According to r²SCAN, the Ti-Zn-Ga compound Ti$_{2}$Zn$_{3}$Ga$_{3}$ (Pmmm, #47) has an elastic constant (C11) of 220 GPa, an elastic constant (C12) of 65.2 GPa, an elastic constant (C13) of 69.6 GPa, an elastic constant (C22) of 217 GPa, an elastic constant (C23) of 66.8 GPa and an elastic constant (C33) of 222 GPa. According to r²SCAN, BT2 (BaTi$_{2}$O$_{5}$) (Pnma, #62) has an elastic constant (C11) of 112 GPa, an elastic constant (C12) of 85.1 GPa, an elastic constant (C13) of 72.3 GPa, an elastic constant (C22) of 243 GPa, an elastic constant (C23) of 101 GPa and an elastic constant (C33) of 173 GPa. According to r²SCAN, BaPF (Cmcm, #63) has an elastic constant (C11) of 88.0 GPa, an elastic constant (C12) of 47.2 GPa, an elastic constant (C13) of 29.2 GPa, an elastic constant (C22) of 80.4 GPa, an elastic constant (C23) of 23.0 GPa and an elastic constant (C33) of 86.3 GPa. According to r²SCAN+rVV10, C$_{10}$H$_{8}$N$_{2}$O$_{4}$S (P$\bar{1}$, #2) has an elastic constant (C45) of 6.4 GPa, an elastic constant (C46) of -1.0 GPa and an elastic constant (C56) of 0.7 GPa. At the r²SCAN level, the Zr-Cu-Au compound ZrCuAu$_{2}$ (Pmmn, #59) shows an elastic constant (C44) of 48.9 GPa, an elastic constant (C55) of 31.3 GPa and an elastic constant (C66) of 39.3 GPa. According to r²SCAN, the zirconium ruthenium boride ZrRu$_{3}$B (Pm$\bar{3}$m, #221) has an elastic constant (C11) of 500 GPa, an elastic constant (C12) of 128 GPa and an elastic constant (C44) of 132 GPa. According to r²SCAN, the lanthanum silver tin silicide LaAg$_{2}$SnSi (I4mm, #107) has an elastic constant (C11) of 138 GPa, an elastic constant (C12) of 49.8 GPa, an elastic constant (C13) of 62.2 GPa, an elastic constant (C33) of 129 GPa, an elastic constant (C44) of 56.6 GPa and an elastic constant (C66) of 40.0 GPa. At the r²SCAN+rVV10 level, C10H12BrNO3S (P21) shows an elastic constant (C44) of 5.2 GPa, an elastic constant (C55) of 7.0 GPa, an elastic constant (C66) of 4.2 GPa, an elastic constant (C15) of 2.3 GPa, an elastic constant (C25) of 2.7 GPa and an elastic constant (C35) of -2.4 GPa.